Compound & Space group & Functional & Absorption of a small sphere in water (400 to 700 nm) [μm²/μm³] & Absorption of a small sphere in water (700 to 1350 nm) [μm²/μm³] \\
\hline
InMg2Pd & P4/mmm, tetragonal & DFT-r2SCAN & 14 & 2.3 \\
Nb4GeC2Sb & P-6m2 & DFT-r2SCAN & 13 & 4.5 \\
SrAg10Ga2 & Fmmm & DFT-r2SCAN & 22 & 2.4 \\
AuSb2Sr4 & R-3m, rhombohedral & r2SCAN+rVV10 & 9.2 & 6.3 \\
SrMg8Zn4 & I4/mmm & DFT-r2SCAN & 9.8 & 2.4 \\
Ga3Ir2Ti3 & P-62m, hexagonal & DFT-r2SCAN & 11 & 3.2 \\
La2SiTe & R-3m, rhombohedral & r2SCAN+rVV10 & 13 & 6.8 \\
Al3FeNi2 & P4/mmm, tetragonal & DFT-r2SCAN & 23 & 6.8 \\
In4PdY & Cmcm, orthorhombic & DFT-r2SCAN & 12 & 3.8 \\
Nb7Ga3 & C2/m & DFT-r2SCAN & 11 & 3.4 \\
Hf2MoZn2 & Cmmm, orthorhombic & DFT-r2SCAN & 13 & 6.5 \\
Ga3IrRh2Ti3 & P-62m, hexagonal & DFT-r2SCAN & 9.8 & 3.0 \\